Computed values

crystal & space group & functional & strongest infrared line [cm-1] & strongest infrared line's intensity [km/mol] & total infrared intensity [km/mol] & highest polar longitudinal frequency [cm-1] & experiment \\
\hline
NiSnTeO6 & P-31c & r2SCAN+U and HSE06 & 498 & 1437 & 6276 & 770 & - \\
CsCrP2O7 & P2_1/c & r2SCAN+U and HSE06 & 1153 & 1869 & 9293 & 1274 & - \\
ScNbO4 & C2/m & DFT-r2SCAN & 452 & 2471 & 9313 & 997 & - \\
CsMgH3 & R-3m & DFT-r2SCAN & 680 & 3755 & 8845 & 1205 & - \\
NaPO3 & P-1 & DFT-r2SCAN & 857 & 598 & 2715 & 1345 & - \\
La2CoPtO6 & P2_1/c & r2SCAN+U and HSE06 & 538 & 1077 & 7323 & 647 & - \\
Ba2FeSbS5 & Pnma & r2SCAN+rVV10 and PBEsol+U & 309 & 382 & 2962 & 402 & - \\
CdSe2O5 & C2/c & DFT-r2SCAN & 524 & 1551 & 4569 & 912 & - \\
SrCu2O4 & I4_1/a & DFT-r2SCAN & 641 & 837 & 2528 & 682 & - \\
La2P3N7 & C2/c & DFT-r2SCAN & 913 & 2932 & 16712 & 1164 & - \\
Sc(NH3)Br3 & P-1 & r2SCAN+rVV10 and r2SCAN & 3405 & 632 & 3059 & 3494 & - \\
LaBiO3 & Pnma & DFT-r2SCAN & 393 & 754 & 4810 & 607 & - \\
double perovskite Sr2MgMoO6 & I4/m & DFT-r2SCAN & 308 & 3334 & 10673 & 768 & - \\
AgAuF6 & R-3 & DFT-r2SCAN & 580 & 589 & 1515 & 590 & - \\
Gd3MnAlS7 & P6_3 & r2SCAN and HSE06 & 176 & 868 & 6007 & 496 & - \\
Ca3CoIrO6 & C2/c & r2SCAN+U and HSE06 & 556 & 935 & 7207 & 697 & - \\
Fe2InSnO6 & P1 & r2SCAN+U and HSE06 & 269 & 1002 & 7817 & 670 & - \\
CsGdZnSe3 & Cmcm & r2SCAN+rVV10 and HSE06 & 130 & 361 & 993 & 244 & - \\
MnSbF4 & I4_1/amd & r2SCAN+U and HSE06 & 287 & 1887 & 2861 & 479 & - \\
TiV2O6 & Cm & r2SCAN+U and HSE06 & 473 & 3233 & 15395 & 934 & - \\
TaPtGa & F-43m & DFT-r2SCAN & 201 & 438 & 636 & 222 & - \\
rock-salt CdS & Fm-3m & DFT-r2SCAN & 138 & 982 & 982 & 268 & CdS (P63mc): zone-centre LO phonon 305 cm⁻¹ (bulk value, Raman) \\
α-Si3N4 & - & DFT-r2SCAN & 848 & 2462 & 9149 & 1126 & - \\
Y2O2(SO4) & C2/c & DFT-r2SCAN & 362 & 1060 & 6875 & 1240 & - \\
GaPO2S2 & C2 & DFT-r2SCAN & 964 & 1072 & 3964 & 1091 & - \\
BaCr2S4 & Pmmn & r2SCAN and HSE06 & 300 & 433 & 2330 & 374 & - \\
cubic BaCl2 & Fm-3m & r2SCAN+rVV10 and r2SCAN & 135 & 419 & 419 & 210 & - \\
AgSiBO4 & I-4 & DFT-r2SCAN & 967 & 2648 & 6298 & 1137 & - \\
Zn5Te4Se & P3m1 & r2SCAN+rVV10 and r2SCAN & 188 & 510 & 1395 & 232 & - \\
A-site-ordered perovskite YCu3Fe4O12 & - & r2SCAN+U and PBEsol+U & 498 & 11643 & 19569 & 611 & - \\
RbTlF4 & Pbcm & DFT-r2SCAN & 394 & 218 & 1095 & 533 & - \\
Sr2Mg2Sb3 & C2/m & r2SCAN+rVV10 and r2SCAN & 219 & 323 & 1648 & 270 & - \\